DFT results

formula  symmetry  functional  unscreened free-electron (Drude) plasma energy [eV]  minimum unscreened ħω_p over polarizations [eV]  plasmonic figure of merit −ε′/ε″ at 633 nm  total solar absorptance of an opaque surface [%]  visible light transmission (VLT) through a 10 nm film [%]  width of the hyperbolic frequency range [eV]
tetragonal CaPd<sub>7</sub>Ge<sub>2</sub>  I4/mmm, tetragonal  r²SCAN  3.51  3.35  0.17  41  26  0.00